Calculated properties

We ran HISS on a (100) slab of Sc3PdO (I4/mcm) (12.1 Å thick layer) and found that its electronic DOS in a window of about ±0.2 eV centered on the Fermi energy is 0.515 states/eV per atom.
When Sr2NiGe (R3m) is calculated with r2SCAN+rVV10, the imaginary part of the interband dielectric function at 3 eV is 3.9 and the imaginary part of the interband dielectric function at 5 eV is 3.5.
We ran r²SCAN on BiCuPdS3 (P2_12_12_1) and found that its B0 is 60 GPa.
We ran r²SCAN on RbAu2Tl2 (C2/m) and found that its wavelength at the reflectance minimum is 500 nm and its R at the reflectance dip is 44 %.
We ran r2SCAN+rVV10 on Cs2VTe3 (Cmcm) and found that its largest on-site spin moment (sphere-integrated) is 1.37 Bohr magnetons.
When CsIr2As2 (I4/mmm) is calculated with r²SCAN, the electronic density of states at the Fermi level N(EF) is 0.25 per eV per atom.
When LaNiOs (Imma) is calculated with r²SCAN, the wavelength at the reflectance minimum is 440 nm and the R at the reflectance dip is 51 %.
When BeCN2 (I-4m2) is calculated with r2SCANh, the computed Eg^dir is 5.41 eV, the mass per unit volume is 2.16 g/cm^3 and the decomposition energy (negative if stable) is 67 meV/atom.
We ran r²SCAN on FeRh2Ga3 (P4/mmm) and found that its computed electronic band gap is 0.00 eV.
We ran r²SCAN on Hf2Si in contact with diamond(111) and found that its interface energy per unit area is 1.87 J/m^2.
When largely disordered Ca3Y on top of Al2O3, with 4.5 interfacial O atoms per nm² is calculated with r²SCAN (remark: a learned potential made the glass; this method failed its lab check), the gate electrode EWF is 3.164 eV.
When YTa2CrC4 (Cmcm) is calculated with r²SCAN (remark: metallic, and in good metals electrons carry most of the heat), the bulk-to-shear modulus ratio is 1.89, the longitudinal speed of sound is 6.52 km/s, the transverse speed of sound is 3.63 km/s, the mean sound speed is 4.04 km/s, the Debye temperature TD is 524 K and the minimum lattice thermal conductivity is 1.5 W/(m K).